DFT results

YLuCu₂Te₄ in P2/m, #10
functional: GGA-PBEsol
volume per atom: 26.4 Å^3/atom